First-principles data

CaSO4 (No. 141) by r²SCAN => magnetic moment 0.00 μB per formula unit
Fe2Ni (No. 69) by PBE (remark: another spin order may be lower) => magnetic moment 5.63 μB per formula unit
Bi2RuFeO6 (No. 12) by AM05 (remark: another spin order may be lower) => magnetic moment 4.80 μB per formula unit
CaMnP2O7 (P-1) by r2SCAN+U => magnetic moment 0.00 μB per formula unit
Ba8PtO2 (No. 12) by r2SCAN+rVV10 => magnetic moment 0.50 μB per formula unit
WO3 (P-421m) by r2SCAN+U => magnetic moment 0.00 μB per formula unit
LiZr2N3 (No. 71) by r²SCAN => magnetic moment 0.00 μB per formula unit
NiFe (P-6m2) by PBE => magnetic moment 3.16 μB per formula unit
Be35CoSe36 (No. 1) by r²SCAN => magnetic moment 0.00 μB per formula unit
Hf2Cr3Ir (No. 194) by r²SCAN => magnetic moment 1.55 μB per formula unit
BaEuO2 (No. 123) by r²SCAN (remark: another spin order may be lower) => magnetic moment 7.00 μB per formula unit
Ca7AgW8O32 (P-4) by r2SCAN+U+rVV10 (remark: the magnetic order is undecided) => magnetic moment 1.00 μB per formula unit
Ge2V2Te5 (No. 164) by PBE (remark: another spin order may be lower) => magnetic moment 4.12 μB per formula unit
beta-tungsten oxide (W10O29) by HSE06+D3 => magnetic moment 0.00 μB per formula unit
TaMnIrNi (No. 47) by PBEsol+SOC (remark: another spin order may be lower) => magnetic moment 2.49 μB per formula unit
WReTe4 (No. 187) by LDA => magnetic moment 0.08 μB per formula unit
CoRhGe2 (No. 31) by r²SCAN => magnetic moment 0.00 μB per formula unit
β-AgVO3 (No. 8) by r2SCAN+rVV10 => magnetic moment 0.00 μB per formula unit
BiFeO3 (No. 12) by PBEsol (remark: not the ground state) => magnetic moment 3.23 μB per formula unit
LiMgPd2 (No. 225) by r²SCAN => magnetic moment 0.00 μB per formula unit
chalcopyrite CuGaSe2 by HSE06 => magnetic moment 0.00 μB per formula unit
tetragonal Ruddlesden–Popper Ca3Mn2O7 by r2SCAN+U => magnetic moment 0.00 μB per formula unit
SrOsNbO6 (No. 149) by r²SCAN => magnetic moment 0.00 μB per formula unit
SrRu3O9 (No. 11) by r²SCAN => magnetic moment 0.00 μB per formula unit
half-Heusler ZrPdPb by PBE => magnetic moment 0.00 μB per formula unit
Mn2MoF7 (No. 5) by r2SCAN+U => magnetic moment 0.00 μB per formula unit
ScZrZn4 (No. 216) by r²SCAN => magnetic moment 1.96 μB per formula unit
TiW2O6 (No. 136) by r²SCAN => magnetic moment 0.00 μB per formula unit
BiGa2Se4 (No. 126) by r²SCAN => magnetic moment 0.00 μB per formula unit
Zn15SnSi16As16P16 (No. 5) by r2SCANh => magnetic moment 0.00 μB per formula unit
InTeCl (No. 12) by optB86b-vdW => magnetic moment 0.00 μB per formula unit
LaIr2Si2 (No. 129) by r²SCAN => magnetic moment 0.00 μB per formula unit